Computed values

orthorhombic Li5CuO3 (space group Imm2, orthorhombic); r2SCAN+U, harmonic, at constant volume; harmonic lattice specific heat at T = 298 K at the r²SCAN+U level 167.4 J/(mol K)
rhombohedral MgMnO2 (space group R-3m, rhombohedral); harmonic phonons (r2SCAN+U, with PBEsol+U's Born charges); harmonic lattice specific heat at T = 298 K at the r²SCAN+U level 80.0 J/(mol K)
CuPd3O4 (space group Pmna); r2SCAN+U, harmonic, at constant volume; harmonic lattice specific heat at T = 298 K at the r²SCAN+U level 152.8 J/(mol K)
monoclinic vanadium pentoxide (V2O5) (space group P21/c, monoclinic); r2SCAN+U, harmonic, at constant volume; harmonic lattice specific heat at T = 298 K at the r²SCAN+U level 125.3 J/(mol K); vs experiment: V2O5 (Pmmn): heat capacity 127.7 J/(mol K) (298 K)
Cs2Mo4O13 (space group P63); r2SCAN+U, harmonic, at constant volume; harmonic lattice specific heat at T = 298 K at the r²SCAN+U level 357 J/(mol K)
FeIrO4 (space group I41md); r2SCAN+U, harmonic, at constant volume; harmonic lattice specific heat at T = 298 K at the r²SCAN+U level 109.8 J/(mol K)
rhombohedral CuFeO3 (space group R-3, rhombohedral); r2SCAN+U, harmonic, at constant volume; harmonic lattice specific heat at T = 298 K at the r²SCAN+U level 96.0 J/(mol K)
molybdite (molybdenum trioxide) (MoO3); r2SCAN+U+rVV10, harmonic, at constant volume; harmonic lattice specific heat at T = 298 K at the r²SCAN+U level 71.6 J/(mol K); vs experiment: heat capacity 74.494 J/(mol K) (298.15 K, from polynomial fit to data)